Simulation summary

[BEEF-vdW] AuCl3 (gold chloride) (space group P2_1/c): volume of the unit cell = 504.2 Å³, number of formula units Z = 4
[SevenNet-0+D3(BJ) (machine-learned potential)] β-ZrNCl: volume of the unit cell (hexagonal axes) = 314.4 Å³, number of atoms in the cell = 18